Calculated properties

DFT (r2SCAN) predicts that ordered Sb2S0.5Se2.5 (space group C2/m, #12) has a shortest distance from Se to its first shell of neighbours of 2.559 Å and a longest distance from Se to its first shell of neighbours of 3.587 Å.